With DFT-r2SCAN, we obtain for orthorhombic Y2Mg3Ni2 (Cmmm, No. 65) a width of the photon-energy range with hyperbolic dispersion of 0.00 eV and an average interband dielectric loss factor ε″ over the 800–2500 nm band of 42.
With r2SCAN+rVV10, we obtain for tetragonal NH4At2 (P42/nmc, No. 137) a local magnetic moment on At of 0.06 μB.
With DFT-r2SCAN, we obtain for Nb4SnC2P (P-6m2) an EFG V_zz (Sn) of -26.6 ×10²¹ V/m², an asymmetry parameter of the electric field gradient at Sn of 0.00, an EFG V_zz (C) of 0.28 ×10²¹ V/m², an asymmetry parameter of the electric field gradient at C of 0.00, an EFG V_zz (P) of -1.40 ×10²¹ V/m² and an asymmetry parameter of the electric field gradient at P of 0.00.
Calculations on orthorhombic V5Al (Cmmm, No. 65) (constrained to the Nb5Al lattice) with DFT-PBEsol yield a softest optical mode frequency at q = 0 (negative if unstable) of -39.05 cm-1.
With r2SCAN+rVV10, we obtain for tetragonal TiAl(001) on an orthorhombic Sr2In2O5(100) substrate a shortest interatomic distance across the interface of 1.83 angstrom.
Calculations on monoclinic ScHf5N5 (C2/m, No. 12) with DFT-r2SCAN yield a width of the photon-energy range with hyperbolic dispersion of 0.00 eV and an average interband dielectric loss factor ε″ over the 800–2500 nm band of 33.
Calculations on non-crystalline Se86Sn14 with r2SCAN+rVV10 (remark: a learned potential made the glass) yield a mass density of 4.520 g/cm³, an elastic modulus of 13.185 GPa, a CN_avg of 2.313, a bond length averaged over all bonds of 2.469 angstrom and a formation energy relative to the pure elements of -0.056 eV atom⁻¹.
With r2SCAN+rVV10, we obtain for hexagonal Cs6TlTe4 (P63mc, No. 186) an EFG V_zz (Tl) of -2.20 ×10²¹ V/m² and an asymmetry parameter of the electric field gradient at Tl of 0.00.
With BLYP, we obtain for Pd2HfIn (Fm-3m) an enthalpy of formation of -0.61 eV atom⁻¹.
Calculations on tetragonal ordered MgSe0.25Te0.75 (I-42m, No. 121) (biaxial ε_∥ = +1.6%, (001) plane) with DFT-r2SCAN (remark: without LO-TO splitting) yield a highest phonon wavenumber at q = 0 (without LO–TO splitting) of 286 cm-1.
Calculations on holes in In2SnO5 (Cmcm) with r2SCAN with spin–orbit coupling yield a max. power factor/τ (T = 300 K) of 25 ×10¹⁰ W/(m K² s), a max. power factor/τ (T = 600 K) of 38 ×10¹⁰ W/(m K² s) and a max. power factor/τ (T = 900 K) of 39 ×10¹⁰ W/(m K² s).
With DFT-r2SCAN, we obtain for tetragonal La2IrPt3Sb4 (P-4m2, No. 115) an imaginary part of the interband dielectric function at 0.5 eV of 65, an imaginary part of the interband dielectric function at 0.75 eV of 47, an imaginary part of the interband dielectric function at 1 eV of 24, an imaginary part of the interband dielectric function at 1.25 eV of 18, an imaginary part of the interband dielectric function at 1.5 eV of 18 and an imaginary part of the interband dielectric function at 2 eV of 15.